First-principles data

formula  space group  method  volume per atom [Å3/atom]
Ca2O6WZr  P2_1/c, no. 14  r2SCAN+U  13
C24H26N8  P-1, no. 2  r2SCAN+rVV10  9